cubic boron arsenide; DFT (PBEsol); unit cell volume (Z = 4): 109.1 Å³